| crystal | method | remark | result |
|---|---|---|---|
| Ir(111) on top of TaSi₂(0001) | r2SCAN+rVV10 | - | work of separation 5.99 J/m²; shortest distance across 2.35 Å; contact potential 1.34 eV |
| YSe(100) on top of cubic ZnS(110) | r2SCAN+rVV10 | this method failed a lab check: work of separation | work of separation 0.80 J/m² |
| Cmce Bi2TeO6(110) on P63mc BeO(10-10) | r2SCAN+rVV10 | - | work of separation 1.55 J/m²; shortest distance across 1.61 Å; interface dipole -0.09 eV |
| PtCoO₂(01-12) on top of CaSO₄(100) | r2SCAN+rVV10 | this method failed a lab check: work of separation | work of separation 0.938 J/m² |
| BaPd(010) on top of MgF₂(100) | r2SCAN+rVV10 | this method failed a lab check: work of separation | work of separation 0.53 J/m² |
| Cd(0001) coating on NaF(110) (rock salt structure) | r2SCAN+rVV10 | this method failed a lab check: a work of adhesion's change between two substrates | work of separation 0.46 J/m²; work of adhesion (at most twice the metal's surface energy) 0.46 J/m²; contact angle 90 degrees |
| Cmcm ZrSi2(010) on Pm-3m Po(100) | r2SCAN+rVV10 | - | work of separation 2.28 J/m²; shortest distance across 2.81 Å |
| ZrSiO₄(100) on top of TiO₂(110) (P4₂/mnm) | r2SCAN+rVV10 | - | work of separation 0.69 J/m²; shortest distance across 2.10 Å; interface dipole -0.56 eV |
| KPrS₂(10-14) on top of tetragonal GeO₂(100) | r2SCAN+rVV10 | - | work of separation 0.815 J/m²; shortest distance across 2.35 Å; interface dipole -2.69 eV |
| TiAl(101) coating on NiSi₂(111) (fluorite structure) | r2SCAN+rVV10 | this method failed its lab check | work of separation 2.82 J/m²; work of adhesion (at most twice the metal's surface energy) 2.82 J/m²; contact angle 68 degrees |
| Ti(0001) coating on Pd₂Si(11−21) (Fe2P structure) | r2SCAN+rVV10 | this method failed its lab check | work of separation 4.29 J/m²; work of adhesion (at most twice the metal's surface energy) 4.29 J/m²; contact angle 39 degrees |
| IrF₃(01-12) on top of CuInSe₂(101) | r2SCAN+rVV10 | - | work of separation 1.43 J/m²; shortest distance across 2.28 Å; interface dipole 2.79 eV |
| P212121 GeF2(100) on P-3m1 MgI2(01-11) | r2SCAN+rVV10 | - | work of separation 0.18 J/m²; shortest distance across 1.98 Å; interface dipole -0.55 eV |
| Sc₂C(0001) on top of CaF₂(111) | r2SCAN+rVV10 | this method failed a lab check: work of separation | work of separation 0.824 J/m² |
| Sn(110) on top of Ti₅Al₂C₃(0001) | r2SCAN+rVV10 | - | work of separation 3.16 J/m²; shortest distance across 2.77 Å; contact potential -0.285 eV |
| Fm-3m Pt(111) on Cm ScAl3N4(010) [wurtzite (11-20)] | r2SCAN+rVV10 | this method failed a lab check: work of separation | work of separation 2.78 J/m² |